Calculated properties

[SCAN+rVV10] Bi4S4Br2ICl [Fmm2]: conventional cell volume = 1504 Å³, number of formula units Z = 4, volume per atom = 31.34 Å³